First-principles data

Rb2U3IrO12 (rubidium uranium iridium oxide) [R-3m] | r2SCAN meta-GGA | magnetic moment 0.00 μB per formula unit